DFT results

| Formula | Space group | Functional | Energy above the convex hull [meV atom⁻¹] | Cohesive energy [eV atom⁻¹] | Fermi-level density of states [per eV per atom] | Unrenormalised electronic heat capacity coefficient [mJ/(mol K²)] | Density ρ [g/cc] |
|---|---|---|---|---|---|---|---|
| Ti4VAl3 | Pmma, No. 51 | r2SCAN | 10 | 4.63 | 0.50 | 9.44 | 4.15 |
| TiCrSi | P4/nmm, No. 129 | r2SCAN | 27 | 4.80 | 0.56 | 3.99 | 4.91 |